At the r2SCAN meta-GGA level, PtAuZn₂ in Cmmm shows an ε_2^inter(0.5 eV) of 33, an ε_2^inter(0.75 eV) of 44, an ε_2^inter(1 eV) of 43, an ε_2^inter(1.25 eV) of 23, an ε_2^inter(1.5 eV) of 14 and an ε_2^inter(2 eV) of 9.9.